W2GaC in P63/mmc, at 3 GPa; HSE12; density of states within about 0.2 eV of the Fermi level: 0.378 states/eV per atom
HfZrCdC in #12, 2/2 SL; PET-OMat-S (machine-learned potential); bulk modulus: 112 GPa
ScFeBC in #129; DFT (r2SCAN); magnetisation: 0.53 T; spin polarisation at Fermi level: -38 %
Zn4GaSi in #47; DFT-PBEsol; formation energy: 0.12 eV/atom
NiP2O7 in R-3; hybrid DFT (HSE06); calculated band gap: 2.62 eV
Sn2Mo15S19 in #176; DFT (r2SCAN); mean Bader basin volume (Sn): 26.8 Å³; mean Bader basin volume (Mo): 13.3 Å³; mean Bader basin volume (S): 24.1 Å³
alpha-quartz SiO2 in P3221, C on O's site next to F on O's site; hybrid DFT (HSE06) (remark: C_O–F_O(0) has rearranged away from the named sites; the host may rearrange around F_O(0)); binding energy (positive if they attract) (between neutral defects): 4.58 eV
rock-salt burnt lime, O vacancy (v(O)) diffusion, q=+2; RPA+ on r²SCAN's orbitals (remark: not checked against measurements); migration barrier (one hop, over the shortest distance, 3.39 Å): 2.01 eV
RbAcPd2H6 in #15; DFT (r2SCAN); field gradient Vzz (Rb): 4.27 ×10²¹ V/m²; field gradient's asymmetry (Rb): 0.38; quadrupole coupling size (Rb): 13.8 MHz; highest NQR line (Rb): 7.05 MHz; field gradient Vzz (Ac): 15.2 ×10²¹ V/m²; field gradient's asymmetry (Ac): 0.31
monolayer ZrS2 stacked on monolayer MoSe2; HSE06 with r²SCAN's spin-orbit shift; calculated lower sheet's gap: 1.79 eV; calculated upper sheet's gap: 1.98 eV
BaZn4Ge2Si in #123; DFT-PBEsol; density of states within about 0.2 eV of the Fermi level: 0.243 states/eV per atom
La7BBr12 in #148; r²SCAN+rVV10; electrons per atom (filled shells, Br 4p): 5.3; band centre from the valence band top (filled shells, Br 4p): -4.71 eV
lutetium orthoaluminate in #62, (121) surface plane; DFT (r2SCAN); surface energy: 1.74 J/m2
ZrPd6Ag in #123; DFT (r2SCAN); unscreened plasma energy of free electrons: 4.45 eV; least unscreened plasma energy over polarisations: 3.90 eV; lowest plasmon: 8.75 eV; sunlight absorbed by an opaque piece: 41 %; daylight through a 10 nm film: 15 %; width of hyperbolic range: 0.00 eV
ordered Sr0.5Ca0.5S3 in #5, holes; HSE06 + spin-orbit coupling; Seebeck coefficient at 600 K (doping 1e+18 per cm³): 552 μV/K; Seebeck coefficient at 600 K (doping 1e+19 per cm³): 355 μV/K; Seebeck coefficient at 600 K (doping 1e+20 per cm³): 171 μV/K; Seebeck coefficient at 600 K (doping 1e+21 per cm³): 52 μV/K
Mg2Pt9Ag in #123; DFT (r2SCAN); bulk modulus: 210 GPa
MgSnSb2 in #122, interstitial Sn (Sn(i)); r²SCAN+rVV10 with HSE06 band edges (remark: further charges may be stable); zero phonon line (electron capture at charge +2): 0.53 eV; relaxation energy (electron capture at charge +2): 0.20 eV; emission peak if radiative (electron capture at charge +2): 0.33 eV; emission width at 300 K (electron capture at charge +2): 0.24 eV
Ga2TeSe4 in #87, 300 K; r²SCAN+rVV10; median free path (heat carriers): 52 nm; median speed (heat carriers): 1.9 km/s; median lifetime (heat carriers): 26 ps
rooseveltite (bismuth orthoarsenate), missing Bi atom (v(Bi)); r²SCAN with HSE06 band edges; transition level above valence band (+1/-2): 1.32 eV; transition level below conduction band (+1/-2): 3.50 eV; transition level above valence band (-2/-3): 1.36 eV; transition level below conduction band (-2/-3): 3.46 eV
Ba4Nb0.5Ta1.5O9 in #176, configurationally random alloy; DFT (r2SCAN); mixing energy: -0.1 meV/atom; interaction parameter: -0.006 eV per shared site; density: 6.32 g/cm³; volume above Vegard's law: -0.1 %
Gd5Pb3 in #193; DFT (r2SCAN); net magnetic moment: 4.76 μB/atom
Zn2SeS in P3m1, holes; HSE06 + spin-orbit coupling; Seebeck coefficient at 300 K (doping 1e+18 per cm³): 429 μV/K; Seebeck coefficient at 300 K (doping 1e+19 per cm³): 239 μV/K; Seebeck coefficient at 300 K (doping 1e+20 per cm³): 101 μV/K; Seebeck coefficient at 300 K (doping 1e+21 per cm³): 42 μV/K
TiNbN2 in #123; DFT (r2SCAN) (remark: has imaginary modes; without LO-TO splitting); highest zone-center phonon frequency: 532 cm-1
MgH2(110) (P4_2/mnm)/CdTe(110) (F-43m) stack; r²SCAN+rVV10 with HSE06 band edges; valence offset (film less substrate): -2.01 eV; conduction offset (film less substrate): 1.58 eV